Simulation summary

TiO2(100) (P42/mnm) covered by BaHCl(001) (P4/nmm) by r2SCAN+rVV10 with HSE06 band edges -> valence band offset of BaHCl with respect to TiO2 1.20 eV, conduction band offset of BaHCl with respect to TiO2 2.26 eV
PbSe(110) (Fm-3m) covered by Lu2Sn2O7(110) (Fd-3m) by r2SCAN+rVV10 with HSE06 band edges -> valence band offset of Lu2Sn2O7 with respect to PbSe -2.69 eV
CaO2(001) (I4/mmm) covered by Cu3VS4(100) (P-43m) by r2SCAN+rVV10 with HSE06 band edges -> valence band offset of Cu3VS4 with respect to CaO2 1.71 eV, conduction band offset of Cu3VS4 with respect to CaO2 -1.40 eV
GeSe(100) (Pnma) covered by Al5C3N(0001) (P63/mmc) by r2SCAN+rVV10 with HSE06 band edges -> valence band offset of Al5C3N with respect to GeSe -0.165 eV, conduction band offset of Al5C3N with respect to GeSe 0.804 eV
AlN(11-20) (P63mc) covered by CaO2(001) (I4/mmm) by r2SCAN+rVV10 with HSE06 band edges -> valence band offset of CaO2 with respect to AlN -0.79 eV, conduction band offset of CaO2 with respect to AlN -1.33 eV
MgSiAs2(101) (I-42d) covered by AgGaSe2(101) (I-42d), coincidence cell 2 by r2SCAN+rVV10 (remark: this method missed its lab check) -> valence band offset of AgGaSe2 with respect to MgSiAs2 -0.66 eV, conduction band offset of AgGaSe2 with respect to MgSiAs2 -1.28 eV
R-3c Ga2O3(0001) on R-3 ZnGeO3(0001) by r2SCAN+rVV10 with HSE06 band edges -> valence band offset of Ga2O3 with respect to ZnGeO3 0.41 eV, conduction band offset of Ga2O3 with respect to ZnGeO3 0.58 eV
BaSnO3(110) (Pm-3m) covered by Tl2PtCl6(110) (Fm-3m) by r2SCAN+rVV10 with HSE06 band edges -> valence band offset of Tl2PtCl6 with respect to BaSnO3 0.149 eV, conduction band offset of Tl2PtCl6 with respect to BaSnO3 0.126 eV
I4122 CdAs2(110) on P42/mnm SnO2(101) by r2SCAN+rVV10 with HSE06 band edges -> valence band offset of CdAs2 with respect to SnO2 2.93 eV, conduction band offset of CdAs2 with respect to SnO2 0.987 eV
BiSe2(10-1) (C2/m) covered by PbSe(100) (Fm-3m) by r2SCAN+rVV10 with HSE06 band edges -> valence band offset of PbSe with respect to BiSe2 0.722 eV, conduction band offset of PbSe with respect to BiSe2 0.0885 eV
P63/mmc MnTe(10-10) on F-43m ZnTe(100), fit 3 by r2SCAN+rVV10 with HSE06 band edges -> valence band offset of MnTe with respect to ZnTe 0.681 eV, conduction band offset of MnTe with respect to ZnTe -0.288 eV
Ba2TiO4(10-1) (P21/c) covered by MgAs4(100) (P41212) by r2SCAN+rVV10 with HSE06 band edges -> valence band offset of MgAs4 with respect to Ba2TiO4 2.59 eV, conduction band offset of MgAs4 with respect to Ba2TiO4 -1.77 eV
BiOBr(001) (P4/nmm) covered by KMgF3(100) (Pm-3m) by r2SCAN+rVV10 with HSE06 band edges -> valence band offset of KMgF3 with respect to BiOBr -1.06 eV, conduction band offset of KMgF3 with respect to BiOBr 5.95 eV
R-3m YOF(0001) on R-3m Bi2Te2Se(0001) by r2SCAN+rVV10 with HSE06 band edges -> valence band offset of YOF with respect to Bi2Te2Se -2.35 eV
Pm-3m KMgH3(110) on R-3m B(11-20), fit 2 by r2SCAN+rVV10 with HSE06 band edges -> valence band offset of KMgH3 with respect to B -1.68 eV, conduction band offset of KMgH3 with respect to B -0.122 eV
R-3m BaSiF6(10-10) on Pca21 HfO2(100) by r2SCAN+rVV10 with HSE06 band edges -> valence band offset of BaSiF6 with respect to HfO2 -2.47 eV, conduction band offset of BaSiF6 with respect to HfO2 1.81 eV
Ba2ZrO4(110) (I4/mmm) covered by Si2N2O(110) (Cmc21) by r2SCAN+rVV10 with HSE06 band edges -> valence band offset of Si2N2O with respect to Ba2ZrO4 0.373 eV, conduction band offset of Si2N2O with respect to Ba2ZrO4 2.41 eV
CdS(110) (F-43m) covered by Y3Al5O12(110) (Ia-3d) by r2SCAN+rVV10 with HSE06 band edges -> valence band offset of Y3Al5O12 with respect to CdS -1.62 eV, conduction band offset of Y3Al5O12 with respect to CdS 2.52 eV
P63/mmc SrAgP(0001) on R-3m RbTbSe2(0001) by r2SCAN+rVV10 with HSE06 band edges (remark: 4f levels left out) -> valence band offset of SrAgP with respect to RbTbSe2 2.41 eV, conduction band offset of SrAgP with respect to RbTbSe2 0.82 eV
HfO2(100) (P42/nmc) covered by InAs(110) (F-43m) by r2SCAN+rVV10 with HSE06 band edges -> valence band offset of InAs with respect to HfO2 2.94 eV, conduction band offset of InAs with respect to HfO2 -3.07 eV
Mg2GeO4(110) (Fd-3m) covered by AlInP2(112) (P-4m2) [zincblende (110)] by r2SCAN+rVV10 with HSE06 band edges -> valence band offset of AlInP2 with respect to Mg2GeO4 2.52 eV, conduction band offset of AlInP2 with respect to Mg2GeO4 -0.539 eV
P-3m1 Ge2Sb2Te5(0001) on Fd-3m Si(111), fit 3 by r2SCAN+rVV10 with HSE06 band edges -> valence band offset of Ge2Sb2Te5 with respect to Si 0.357 eV, conduction band offset of Ge2Sb2Te5 with respect to Si -0.426 eV
WS2(0001) (P63/mmc) covered by MgSe(100) (Fm-3m) by r2SCAN+rVV10 with HSE06 band edges -> valence band offset of MgSe with respect to WS2 -0.19 eV, conduction band offset of MgSe with respect to WS2 0.84 eV
Zn2SnO4(101) (Imma) [spinel (111)] covered by HfO2(101) (P42/nmc), coincidence cell 2 by r2SCAN+rVV10 with HSE06 band edges -> valence band offset of HfO2 with respect to Zn2SnO4 -1.60 eV, conduction band offset of HfO2 with respect to Zn2SnO4 1.89 eV